Computed values

compound & symmetry & functional & remark & result \\
\hline
AuCu$_3$ & Pmmm, No. 47 & r2SCAN meta-GGA & - & cell volume V (4 atoms) 52.27 Å³ \\
NpIr$_2$Si$_2$ & P4/nmm, No. 129 & DFT (PBEsol) & not the ground state & cell volume V 163.4 Å³; number of formula units Z 2 \\
Mo$_2$Ru$_4$IrAl & R$\bar{3}$m, No. 166 & r2SCAN+SOC & - & cell volume V (hexagonal axes) 342.1 Å³; number of atoms in the cell 24; volume per atom 14.25 Å³ \\
CdSnNSb & P3m1, No. 156 & PET-OMat-S (machine-learned potential) & - & cell volume V 102.6 Å³; number of formula units Z 1 \\